Within r2SCAN+rVV10, the (110) facet of tetragonal FeNi<sub>2</sub> in #139 (5.2 Å thick) (remark: doubtful: it includes the strain energy of another functional's geometry) is found to have a surface energy γ of 2.84 J/m². Within DFT-r2SCAN, the (001) facet of triclinic Ag<sub>2</sub>VO<sub>2</sub>(AsO<sub>4</sub>) in #2 (outermost layer a half layer of O, subsurface Ag) is found to have a surface energy γ of 0.46 J/m².